First-principles data

PBEsol+DMFT at 600 K gives AlNiLi₂O₄ (space group P2/c) (double counting: following, kelvin: 600) a magnetic ions' share of the states at the poorer edge of that gap of 44 %.
PBEsol+DMFT at 600 K gives AlNi₂Na₃O₆ (space group C2/m) (double counting: following, kelvin: 600) a magnetic ions' share of the states at the poorer edge of that gap of 0.0 %.
PBEsol+DMFT at 600 K predicts that RuCrSr₂O₆ (space group R3̄) (double counting: following, kelvin: 600) has a magnetic ions' share of the states at the poorer edge of that gap of 43 %.
PBEsol+DMFT at 600 K predicts that InCoBa₂O₅ (space group Imma) (double counting: following, kelvin: 600) has a magnetic ions' share of the states at the poorer edge of that gap of 81 %.
PBEsol+DMFT at 600 K predicts that RuFeRa₂O₆ (space group P6̄m2) (double counting: following, kelvin: 600) has a magnetic ions' share of the states at the poorer edge of that gap of 25 %.
PBEsol+DMFT at 600 K gives TiMnI₄ (space group P3̄m1) (double counting: following, kelvin: 600) a magnetic ions' share of the states at the poorer edge of that gap of 90 %.
PBEsol+DMFT at 600 K predicts that Cu₂SrO₃ (space group Cmmm) (double counting: following, kelvin: 600) has a magnetic ions' share of the states at the poorer edge of that gap of 63 %.
PBEsol+DMFT at 600 K gives CoNiLa₂O₆ (space group R3̄) (double counting: following, kelvin: 600) a magnetic ions' share of the states at the poorer edge of that gap of 77 %.